Calculated properties

## LaY3Co in Pm-3m
r²SCAN results
colour parameter L*: 78
CIE a*: 2
b*: -2
CIE 1976 a,b chroma: 2